Computed values

Task: estimate the r²SCAN+U, with Eu²⁺ and U = 5 eV result for SnEu2F6 (space group I4/mmm) (U: 5, valence: 2).
Answer: band gap calculated using r²SCAN+U with explicit 4f electrons 1.45 eV

Q: What does r²SCAN+U, with Eu²⁺ and U = 5 eV give for EuH2B2O3 (space group P21)?
A: The band gap calculated using r²SCAN+U with explicit 4f electrons is 3.16 eV.